Lu2MnSe4 spinel by r²SCAN+rVV10 and PBEsol+U -> optical permittivity ε_opt 7.13, phonon contribution to the static permittivity 6.32, real part of the refractive index 2.67, birefringence 0.000, reflectance in the transparent region below the gap 0.207, electronic polarizability volume 29.3 Å³ per formula unit
PbZnP2O7 (space group P21/c) by HSE06 -> optical permittivity ε_opt 3.12, real part of the refractive index 1.77, birefringence 0.043, reflectance in the transparent region below the gap 0.077, electronic polarizability volume 14.1 Å³ per formula unit
Bi2CuSbO6 (space group P21/c) by HSE06 -> optical permittivity ε_opt 5.47, real part of the refractive index 2.34, birefringence 0.098, reflectance in the transparent region below the gap 0.161, electronic polarizability volume 19.5 Å³ per formula unit
LaYCu2O2Te2 (space group P4mm) by HSE06 -> optical permittivity ε_opt 7.34, real part of the refractive index 2.71, birefringence 0.187, reflectance in the transparent region below the gap 0.212, electronic polarizability volume 25.4 Å³ per formula unit